Within r2SCAN+rVV10, harmonic, Lu2SF4 [R-3m] is found to have a min. optical phonon freq. at Γ (DFT-r2SCAN, neg. if imag.) of 75 cm^-1, an ω_max(Γ) (r2SCAN, no LO-TO splitting) of 458 cm^-1, a DFT (r2SCAN) frequency of the lowest-lying period-doubling lattice mode (imaginary taken as negative) of 50 cm^-1, a largest imaginary phonon frequency (r2SCAN, given as negative, 0 if none) of 0 cm^-1, a maximum phonon frequency (r2SCAN) of 494 cm^-1 and a centre of gravity of the r²SCAN vibrational density of states of 255 cm^-1.
Within r2SCAN+rVV10, K2Tl3I5 [C2/m] is found to have a calculated density of 4.71 g/cm3, a signed distance to the hull of all other phases (positive above) of 64 meV/atom and an atomization energy per atom of 2.66 eV per atom.
Within DFT-r2SCAN, UPt2In7 [I4/mmm] is found to have a calculated density of 10.31 g/cm3, a signed distance to the hull of all other phases (positive above) of -11 meV/atom, an atomization energy per atom of 3.86 eV per atom and a N(EF) of 0.30 per eV per atom.
PbBiO2I [Imma] was studied in DFT-HSE06, where its ΔHf equals -0.74 eV per atom.
Ba2GdTaSe6 [P21/c] was studied in DFT-PBE, where its atomic volume equals 29.5 Å^3/atom.
BiTaO4 [P-1] was studied in DFT-r2SCAN (remark: without LO-TO splitting), where its maximum zone-center phonon frequency (no LO-TO splitting) equals 913 cm^-1.
Within PBEsol, quasi-harmonic to first order, SmCd2 [P6/mmm] is found to have a PBEsol coefficient of linear thermal expansion (CLTE) at room temperature, averaged over the three axes of 19.7 ×10⁻⁶ K⁻¹, a GGA-PBEsol mean Grüneisen coefficient at room temperature of 1.75 and a PBEsol thermal pressure coefficient at room temperature of 3.04 MPa/K.
Ni4Ga5 [R-3m] was studied in DFT-PBE, where its atomic volume equals 13.4 Å^3/atom.
Within r2SCAN+U, MnFeF5 [P321] is found to have a calculated density of 2.79 g/cm3 and a signed distance to the hull of all other phases (positive above) of 91 meV/atom.
Within PBE+D3(BJ), a free-standing 2D crystal of InS (two monolayers in the same orientation, sulfur above sulfur) is found to have a bilayer E_bind per unit area of 0.178 J m⁻².
the ThNi (010) surface [Cmcm] (without spin polarization) was studied in DFT-PBE, where its work function Φ equals 2.78 eV.
Within r2SCAN+rVV10, Mg2CdAs2 [Cm] is found to have a shear modulus of elasticity of 18 GPa and a modulus of elasticity of 48 GPa.
ZrSe2 [P-3m1] (without spin polarization) was studied in DFT-r2SCAN, where its atomic volume equals 25.7 Å^3/atom.
Cs2SnBi2 [Ibam] was studied in DFT-HSE06, where its calculated minimum direct band gap equals 1.05 eV, its calculated density equals 5.26 g/cm3 and its signed distance to the hull of all other phases (positive above) equals -22 meV/atom.
Within r2SCAN+rVV10, TmCuTe2 [P3m1] is found to have a calculated density of 7.49 g/cm3 and a signed distance to the hull of all other phases (positive above) of 33 meV/atom.
Within PBE+D3(BJ), a Cd_{Ga} center (site 3 of 4) in ordered In0.5Ga0.5Se [Pm] (1 of 8 replaced) is found to have a calculated maximum bandgap in the neighbourhood of the Fermi energy of 0.262 eV and a calculated energy separation between the highest filled and lowest empty states of 0.000 eV.